Calculated properties

Crystal & Space group & Theory & Result \\
\hline
Mg$_{2}$SiO$_{4}$ (100)/MgAl$_{2}$O$_{4}$ (111) heterojunction & - & r²SCAN+rVV10 with HSE06 band edges & E$_{v}$(Mg$_{2}$SiO$_{4}$) - E$_{v}$(MgAl$_{2}$O$_{4}$) -1.27 eV; E$_{c}$(Mg$_{2}$SiO$_{4}$) - E$_{c}$(MgAl$_{2}$O$_{4}$) -1.76 eV \\
I41/amd YSi2(101) on R-3m RbHoS2(10-11) & - & r²SCAN+rVV10 & smallest cross-interface atomic separation 2.64 Å; interface dipole (ID) 1.17 eV \\
TcSb$_{2}$ & Pnnm, orthorhombic & r²SCAN & magnetic moment 0.33 Bohr magnetons per atom \\
Ca8MgAu2 & C2/m & r²SCAN & bare Drude plasma energy 2.64 eV; minimum unscreened plasma energy over polarizations 2.40 eV; ħω of the lowest plasmon 4.23 eV; energy width of the transparent range above the plasmon 0.00 eV; negative of the ratio of the real to the imaginary part of the permittivity at 633 nm 1.3; α$_{s}$ (opaque sample) 28 % \\